According to HSE06, LiFeF₄ (Immm) has a narrowing of the HSE06 gap on aligning the spins of 0.28 eV and a HSE06 gap with parallel spins of 4.33 eV.

At the HSE06 level, Ni2P2O7 (C2/m) shows a narrowing of the HSE06 gap on aligning the spins of 0.30 eV and a HSE06 gap with parallel spins of 4.97 eV.